Calculated properties

At the MACE-MPA-0 (machine-learned potential) level, corundum V2O3 (remark: doubtful: it relaxed to a cell whose proportions differ from the given one's by over 8%) shows a unit cell volume (hexagonal axes, 30 atoms) of 319.6 Å³ and a volume per atom of 10.65 Å³.
At the BEEF-vdW level, rhombohedral BiSbIn2O6 (R3, #146) shows a unit cell volume (hexagonal axes) of 468.3 Å³, a number of atoms in the cell of 30 and a volume per atom of 15.61 Å³.
According to Tersoff (force field), α-quartz SiO2 (P3221) has a unit-cell volume of 123.6 Å³, a number of atoms in the cell of 9 and a volume per atom of 13.74 Å³.
At the r2SCAN level, monoclinic Cs3Tl2GaO6 (C2/m, #12) shows a volume of the unit cell of 410.5 Å³ and a number of formula units Z of 2.